Calculated properties

r2SCAN+rVV10 run on CsK2O [P-1] finished: cohesive energy (E_coh) = 2.26 eV per atom, D_calc = 2.18 g/cm^3
r2SCAN+rVV10 run on Np(HPO3)2 [C2/m] finished: cohesive energy (E_coh) = 5.32 eV per atom, D_calc = 4.46 g/cm^3, E_form (SOC) = -2.269 eV per atom
r2SCAN+rVV10 run on Ba6As2O [P21/c] finished: cohesive energy (E_coh) = 3.82 eV per atom, D_calc = 4.98 g/cm^3
r²SCAN run on strontium silver fluoride Sr2AgF8 [Immm] finished: cohesive energy (E_coh) = 3.96 eV per atom, D_calc = 4.98 g/cm^3
r²SCAN run on barium ytterbium americium oxide Ba2YbAmO6 [C2/m] finished: cohesive energy (E_coh) = 5.65 eV per atom, D_calc = 8.23 g/cm^3, E_form (SOC) = -3.179 eV per atom